Q: What does r2SCAN+rVV10 with HSE06 band edges give for Zn-site Fe in Zn₃TeSe₂ (space group Cc) (Wyck. 4a, frac. coords. 0.03 0.41 0.02)?
A: The transition level above valence band (+1/0) is 0.56 eV, the transition level below conduction band (+1/0) is 1.71 eV, the transition level above valence band (0/-1) is 1.97 eV and the transition level below conduction band (0/-1) is 0.30 eV.